DFT results

r²SCAN shifted to the HSE06 gap gives FrScF4 in Cmcm a refractive index at 589 nm (along a) of 1.49, a refractive index at 589 nm (along b) of 1.52 and a refractive index at 589 nm (along c) of 1.48.
r²SCAN+U shifted to the HSE06 gap predicts that Sr4MnRe2O12 in R-3m has a refractive index at 589 nm (across c) of 1.92 and a refractive index at 589 nm (along c) of 2.38.